crystal, symmetry, theory, unit-cell volume [Å³], number of atoms in the cell
HfZr2Se6, P-3m1, r²SCAN+rVV10, 229.3, 9